First-principles data

Calculations on tetragonal Ca2IrGa7 in P-4m2, No. 115 with r²SCAN yield a total DOS at the Fermi energy calculated with SOC of 0.36 per eV per atom. With r²SCAN, we obtain for La2Au4Ge3Sb in P-4m2 a total DOS at the Fermi energy calculated with SOC of 0.43 per eV per atom. With r2SCAN+rVV10, we obtain for monoclinic Ba6PtSb2N in P21/c, No. 14 a total DOS at the Fermi energy calculated with SOC of 0.28 per eV per atom. With r²SCAN, we obtain for tetragonal Hf3Ru4Zn in P4/mmm, No. 123 a total DOS at the Fermi energy calculated with SOC of 0.40 per eV per atom and a cohesive energy E_c including the spin-orbit interaction of 6.16 eV per atom. With r2SCAN+rVV10, we obtain for PtVSe5 in Cmcm a total DOS at the Fermi energy calculated with SOC of 0.21 per eV per atom. With r2SCAN+rVV10, we obtain for KPu2Br8 in P-1 a total DOS at the Fermi energy calculated with SOC of 0.76 per eV per atom. With r²SCAN, we obtain for cubic EuPt4Ge12 in Im-3, No. 204 a total DOS at the Fermi energy calculated with SOC of 0.53 per eV per atom. Calculations on orthorhombic YbOsO3 in Cmcm, No. 63 with r²SCAN yield a total DOS at the Fermi energy calculated with SOC of 1.05 per eV per atom. With r2SCAN+rVV10, we obtain for rhombohedral Ge3Te4 in R-3m, No. 166 a total DOS at the Fermi energy calculated with SOC of 0.61 per eV per atom. With r2SCAN+rVV10, we obtain for orthorhombic PtBi2 (platinum dibismuthide) in Pnnm, No. 58 a total DOS at the Fermi energy calculated with SOC of 0.42 per eV per atom. With r²SCAN, we obtain for IrAu8 in I4/mmm a total DOS at the Fermi energy calculated with SOC of 0.55 per eV per atom. Calculations on WNi2Pd5 in Pbam with r²SCAN yield a total DOS at the Fermi energy calculated with SOC of 0.58 per eV per atom.